First-principles data

wurtz-stannite Ag2CdGeS4, neutral vacant Ge site, Ge-rich growth conditions
functional: r²SCAN
net magnetic moment change Δμ: 0.0 Bohr magnetons

perovskite HfS3Sr (#62), neutral vacant Hf site, Hf-rich growth conditions
functional: r²SCAN
net magnetic moment change Δμ: 0.0 Bohr magnetons

CaLaFeVO6 (Pc), neutral Fe vacancy, Fe-rich
functional: r2SCAN+U
net magnetic moment change Δμ: 4 Bohr magnetons

Ba4In2Te2S5 (P4/mbm), neutral Ba vacancy, site 4g at 0.16 0.66 0, Ba-rich
functional: r2SCAN+rVV10
net magnetic moment change Δμ: 0.0 Bohr magnetons

rhombohedral B6Ba2CoO12 (#148), neutral vacant B site, B-rich growth conditions
functional: r2SCAN+U
net magnetic moment change Δμ: 1 Bohr magnetons